Compound & Functional & Result \\
\hline
F-43m CuBr (110)/F-43m YPtSb (110) heterojunction & r2SCAN+rVV10 with HSE06 band edges & ΔE_v (CuBr relative to YPtSb) -0.998 eV; ΔE_c (CuBr relative to YPtSb) 0.547 eV \\
P3121 Te (10-10)/R-3m SrNiF6 (11-20) heterojunction & r2SCAN+rVV10 with HSE06 band edges & ΔE_v (Te relative to SrNiF6) 3.44 eV; ΔE_c (Te relative to SrNiF6) 0.01 eV \\
Pn-3m Cu2O (111)/Pmc21 AlInN2 (100) [wurtzite (11-20)] heterojunction & r2SCAN+rVV10 with HSE06 band edges & ΔE_v (Cu2O relative to AlInN2) 1.05 eV; ΔE_c (Cu2O relative to AlInN2) 0.482 eV \\
Fm-3m Mg2Ge(111) on R-3m Sb2Te3(0001) & r2SCAN+rVV10 with HSE06 band edges & ΔE_v (Mg2Ge relative to Sb2Te3) 0.654 eV; ΔE_c (Mg2Ge relative to Sb2Te3) 0.864 eV \\
R-3 MnTiO3 (10-14)/F-43m CdSe (110) heterojunction & r2SCAN+rVV10 with HSE06 band edges & ΔE_v (MnTiO3 relative to CdSe) -0.52 eV; ΔE_c (MnTiO3 relative to CdSe) 1.44 eV \\
R-3c CaCO3 (10-14)/I41/a CaWO4 (001) heterojunction & r2SCAN+rVV10 with HSE06 band edges & ΔE_v (CaCO3 relative to CaWO4) 0.60 eV; ΔE_c (CaCO3 relative to CaWO4) 2.15 eV \\
P4/nmm BiOF (001)/P63/mmc GaS (0001) heterojunction & r2SCAN+rVV10 with HSE06 band edges & ΔE_v (BiOF relative to GaS) -1.31 eV; ΔE_c (BiOF relative to GaS) 0.611 eV \\
Fd-3m Si (111)/Fm-3m K2O (111) heterojunction & r2SCAN+rVV10 with HSE06 band edges & ΔE_v (Si relative to K2O) 0.119 eV; ΔE_c (Si relative to K2O) -1.98 eV \\
F-43m BN(111)B on Pnma PbCl2(001) & r2SCAN+rVV10 with HSE06 band edges & ΔE_v (BN relative to PbCl2) 1.47 eV \\
I-43d Bi4Si3O12 (110)/P42/nmc HfO2 (100) heterojunction & r2SCAN+rVV10 with HSE06 band edges & ΔE_v (Bi4Si3O12 relative to HfO2) 0.105 eV; ΔE_c (Bi4Si3O12 relative to HfO2) -1.37 eV \\
Fm-3m Cs2SnCl6 (110)/F-43m CdS (110) heterojunction & r2SCAN+rVV10 with HSE06 band edges & ΔE_v (Cs2SnCl6 relative to CdS) -1.78 eV; ΔE_c (Cs2SnCl6 relative to CdS) 0.03 eV \\
P-3m1 SrZn2As2(0001) on P63/mmc BN(0001) & r2SCAN+rVV10 with HSE06 band edges & ΔE_v (SrZn2As2 relative to BN) 2.42 eV; ΔE_c (SrZn2As2 relative to BN) -2.01 eV \\
Ibam SiS2(100) on Pnma SrCaSi(001) & r2SCAN+rVV10 with HSE06 band edges & ΔE_v (SiS2 relative to SrCaSi) -3.01 eV; ΔE_c (SiS2 relative to SrCaSi) 0.02 eV \\
F-43m NbRuSb (110)/F-43m BAs (110) heterojunction & r2SCAN+rVV10 with HSE06 band edges & ΔE_v (NbRuSb relative to BAs) -0.06 eV; ΔE_c (NbRuSb relative to BAs) -0.83 eV \\
F-43m BP(110) on P-4m2 Ga2AsP(112) [zincblende (110)] & r2SCAN+rVV10 with HSE06 band edges & ΔE_v (BP relative to Ga2AsP) 0.0456 eV; ΔE_c (BP relative to Ga2AsP) 0.236 eV \\
I41/amd HfSiO4 (100)/P63/mmc WSe2 (0001) heterojunction & r2SCAN+rVV10 with HSE06 band edges & ΔE_v (HfSiO4 relative to WSe2) -3.97 eV; ΔE_c (HfSiO4 relative to WSe2) 1.90 eV \\